Calculated properties

Ga6Ir4Y [I-42m, no. 121] by r2SCAN => cell volume V 393.6 Å³, number of formula units Z 2
Hg3PbS4 [I-42m, no. 121] by r2SCAN => cell volume V (16 atoms) 450.1 Å³
NiIrMnNb [Pmmm, no. 47] by PBEsol => cell volume V (4 atoms) 52.54 Å³, volume per atom 13.13 Å³
SnPt4 [I4/m, no. 87] by LDA => cell volume V 157.1 Å³, number of atoms in the cell 10, volume per atom 15.71 Å³
Am2BeSi2O7 [P-42_1m, no. 113] by r2SCAN => cell volume V (24 atoms) 303.4 Å³
FeSi-type osmium monosilicide [P2_13, no. 198] by r2SCAN => cell volume V (8 atoms) 107.7 Å³
Cr2RbF7 [Pmc2_1, no. 26] by r2SCAN+U => cell volume V 275.8 Å³, number of atoms in the cell 20, volume per atom 13.79 Å³
MgBa [P4/mmm, no. 123] by MACE-MPA-0 (machine-learned potential) => cell volume V (2 atoms) 81.28 Å³
BaLa2Cu [R-3m] by vdW-DF-cx => cell volume V (hexagonal axes) 407.8 Å³, number of atoms in the cell 12
In5IrHf [P4/mmm, no. 123] by r2SCAN+rVV10 => cell volume V 149.8 Å³, number of atoms in the cell 7, volume per atom 21.40 Å³
AlSb [F-43m] by r2SCAN => cell volume V 235.0 Å³, number of atoms in the cell 8
Zr2SrBaS6 [P-6m2, no. 187] by PET-MAD-S 1.6 (machine-learned potential) => cell volume V 251.5 Å³, number of atoms in the cell 10
CoCaOS [P6_3mc, no. 186] by r2SCAN+U => cell volume V (Z = 2) 136.5 Å³
BePtOsSi [P2_1, no. 4] by r2SCAN => cell volume V (8 atoms) 100.8 Å³
zinc-blende ZnTe by r2SCAN => cell volume V (8 atoms) 228.5 Å³, volume per atom 28.57 Å³
Pb2ZrO4 [I4/mmm] by LDA => cell volume V 209.5 Å³, number of atoms in the cell 14